According to PBEsol, Hf2AlSi2 in Immm (+1.6% biaxial strain in the (010) plane, other dimensions held) has a lowest optical phonon frequency at Γ (imaginary shown as negative) of 87.36 1/cm.
At the r2SCAN+rVV10 level, hexagonal WHf3Te8 in #187 shows a lowest optical phonon frequency at Γ (imaginary shown as negative) of 11.52 1/cm.
According to HSE06, the silicon-aluminum pair (Si_Ga–Al_Ga) in GaN has a pair binding energy (isolated defects minus complex) for (Al_Ga-Si_Ga)[+] from Al_Ga[0] + Si_Ga[+] of -0.02 eV.
At the r2SCAN level, orthorhombic InBF4 in #62 shows a vibrational Helmholtz energy A_vib at 50 K of 67 meV atom⁻¹, a vibrational Helmholtz energy A_vib at 100 K of 61 meV atom⁻¹, a vibrational Helmholtz energy A_vib at 200 K of 39 meV atom⁻¹, a vibrational Helmholtz energy A_vib at 298 K of 9 meV atom⁻¹, a vibrational Helmholtz energy A_vib at 600 K of -116 meV atom⁻¹ and a vibrational Helmholtz energy A_vib at 1000 K of -336 meV atom⁻¹.
At the r2SCAN+rVV10 level, monoclinic CsRbTlBr3 in #11 shows a hole effective mass at 9 degrees from the crystallographic a direction of 3.1 m₀, an effective hole mass parallel to b of 7.5 m₀ and a hole effective mass at 9° from the normal to the ab plane of 11 m₀.
At the r2SCAN+U level, tetragonal MgFeAlO4 in #91 shows an E_above_hull of 48 meV atom⁻¹ and a ρ_calc of 4.08 g/cm3.
According to HSE06, triclinic SrNdGaGeO6 in #2 (remark: 4f levels left out) has a calculated electronic band gap of 4.29 eV.
According to r2SCAN, rhombohedral Mg2AlCr3S8 in #166 (T/K = 300) has a wavenumber below which vibrational modes carry 50% of the heat current of 64 1/cm and a wavenumber below which vibrational modes carry 90% of the heat current of 176 1/cm.